Calculated properties

Mg2NiPdGa4 (space group Amm2) by r²SCAN -> states at the Fermi level per eV per atom of its element (Ni 3d) 0.38, states at the Fermi level per eV per atom of its element (Pd 4d) 0.14, states at the Fermi level per eV per atom of its element (Ga 4s) 0.055, states at the Fermi level per eV per atom of its element (Ga 4p) 0.35
RhAgZn2 (space group P4/mmm) by r²SCAN -> states at the Fermi level per eV per atom of its element (Rh 4d) 0.32, states at the Fermi level per eV per atom of its element (Ag 4d) 0.019, states at the Fermi level per eV per atom of its element (Zn 3d) 0.005
Ca5Zn4Al (space group P4/mmm) by r²SCAN -> states at the Fermi level per eV per atom of its element (Ca 3d) 0.55, states at the Fermi level per eV per atom of its element (Zn 3d) 0.005, states at the Fermi level per eV per atom of its element (Al 3p) 0.56
W2Mn3Fe (space group P63/mmc) by r²SCAN -> states at the Fermi level per eV per atom of its element (W 5d) 0.56, states at the Fermi level per eV per atom of its element (Mn 3d) 0.48, states at the Fermi level per eV per atom of its element (Fe 3d) 0.61